DFT results

intermetallic Pt$_{9}$CuIn$_{2}$ (P4/mmm), neutral C$_\text{i}$ defect, 24-atom cell by GGA-PBEsol -> N(E) within ~0.4 eV of E$_{F}$ 0.702 states/eV per atom
In6Bi3Te2Se (C2/m) by GGA-PBEsol -> N(E) within ~0.4 eV of E$_{F}$ 0.406 states/eV per atom, highest zone-center phonon frequency of the computed cell 129.2 cm⁻¹
Hf2ZrTiN2 (Pm), 1 + 1 superlattice by HSE -> N(E) within ~0.4 eV of E$_{F}$ 0.523 states/eV per atom
Ta$_{4}$Se$_{3}$S$_{5}$ (Cm), Cm order with 50% unlike pairs by HSE06+D3(BJ) -> N(E) within ~0.4 eV of E$_{F}$ 0.366 states/eV per atom
intermetallic CaAg$_{2}$Al$_{2}$ (P4/nmm) by HSE -> N(E) within ~0.4 eV of E$_{F}$ 0.421 states/eV per atom
intermetallic Zr$_{3}$Pd$_{5}$ (P4/mmm), Au$_\text{Pd}$ defect (site 2 of 3), 1 in 20 by r²SCAN -> N(E) within ~0.4 eV of E$_{F}$ 0.553 states/eV per atom
intermetallic PtAg$_{3}$ (Pm$\bar{3}$m), Bi$_\text{Ag}$ defect, 1 in 24 by HSE -> N(E) within ~0.4 eV of E$_{F}$ 0.217 states/eV per atom
A15 V3Pd (Pm-3n), Si substituting for V, 1 in 24 by HSE -> N(E) within ~0.4 eV of E$_{F}$ 0.781 states/eV per atom
La6As2P3Te (C2/m) by HSE -> N(E) within ~0.4 eV of E$_{F}$ 0.196 states/eV per atom
Zr6PdBi2 (P31m), Sn substituting for Bi, 1 in 6 by GGA-PBEsol -> N(E) within ~0.4 eV of E$_{F}$ 0.802 states/eV per atom
intermetallic WRu$_{3}$Al$_{2}$ (P4/mmm) by HSE -> N(E) within ~0.4 eV of E$_{F}$ 0.313 states/eV per atom
CaRh3O4 (Pm-3n), neutral O vacancy, 32-atom cell by revTPSS (remark: doubtful: the average over energy may be far from the value at the Fermi level itself, and can even change the other way) -> N(E) within ~0.4 eV of E$_{F}$ 0.839 states/eV per atom
intermetallic HfZn$_{3}$AlGa$_{2}$ (C2/m), C2/m order with 67% unlike pairs by r2SCAN+SOC -> N(E) within ~0.4 eV of E$_{F}$ 0.264 states/eV per atom
Y$_{2}$SnGe (yttrium tin germanide) (Amm2), 1 + 1 superlattice by GGA-PBEsol -> N(E) within ~0.4 eV of E$_{F}$ 0.527 states/eV per atom, Voigt–Reuss–Hill shear modulus 47.35 GPa, polycrystalline Young's modulus (Hill) 118.3 GPa, highest zone-center phonon frequency of the computed cell 197.7 cm⁻¹, Poisson's ratio (Hill) 0.249, longitudinal acoustic velocity (polycrystalline average) 4.743 km s⁻¹
intermetallic Ru$_{2}$Ir$_{9}$Co (P4/mmm) by r²SCAN -> N(E) within ~0.4 eV of E$_{F}$ 0.898 states/eV per atom, degree of spin polarisation around E$_{F}$ -2.41 %
MnPdP (manganese palladium phosphide) (P4/nmm), neutral V$_\text{P}$ defect, 24-atom cell by HSE -> N(E) within ~0.4 eV of E$_{F}$ 0.317 states/eV per atom, degree of spin polarisation around E$_{F}$ -7.73 %, M$_{tot}$ per cell 23.23 μ_B, highest spin moment of any atom 3.481 μ_B
LaZnAl (Pnma) by LDA -> N(E) within ~0.4 eV of E$_{F}$ 0.586 states/eV per atom
Hf$_{2}$ZrNi$_{4}$Si$_{4}$ (hafnium zirconium nickel silicide) (Immm), +2% uniaxial strain along [001] by r²SCAN -> N(E) within ~0.4 eV of E$_{F}$ 0.361 states/eV per atom, strain-induced change in total energy 5.626 meV/atom, uniaxial tensile stress (negative in compression) 6.077 GPa
AgS$_{2}$ (silver sulfide) (Pa$\bar{3}$), neutral Ag$_\text{S}$ defect, 24-atom cell by r²SCAN -> N(E) within ~0.4 eV of E$_{F}$ 0.442 states/eV per atom
intermetallic VPtGa (Cmcm), W$_\text{V}$ defect, 1 in 8 by r2SCAN+rVV10 -> N(E) within ~0.4 eV of E$_{F}$ 0.607 states/eV per atom, degree of spin polarisation around E$_{F}$ 2.97 %, M$_{tot}$ per cell 0.783 μ_B, highest spin moment of any atom 2.117 μ_B
Mg$_{2}$Cd$_{4}$Te$_{2}$SSe$_{3}$ (Cm), on the lattice of Mg2Ge4Te2SSe3 by GGA-PBEsol -> N(E) within ~0.4 eV of E$_{F}$ 0.160 states/eV per atom
CrWSi$_{4}$ (chromium tungsten silicide) (F222) by optB88-vdW -> N(E) within ~0.4 eV of E$_{F}$ 0.340 states/eV per atom
Pb3ZrTiRuO9 (Amm2), +1.2% biaxial strain in the (100) plane by HSE -> N(E) within ~0.4 eV of E$_{F}$ 0.056 states/eV per atom, degree of spin polarisation around E$_{F}$ -99.98 %, highest spin moment of any atom 1.245 μ_B, strain-induced change in total energy 2.566 meV/atom, average in-plane stress (σ$_{xx}$ + σ$_{yy}$)/2 (tensile > 0) 2.504 GPa
SrNiCuSi (strontium nickel copper silicide) (P$\bar{6}$m2), Au$_\text{Cu}$ defect, 1 in 8 by LDA -> N(E) within ~0.4 eV of E$_{F}$ 0.499 states/eV per atom